Calculated properties

[r2SCAN] AuAg (P2₁/m, No. 11) (remark: doubtful: it includes the strain energy of another functional's geometry): formation energy = -0.1 eV per atom [experimental value: Ag0.5Au0.5 (alloy, Fm-3m): formation enthalpy = -0.0412 eV/atom (solid solution)]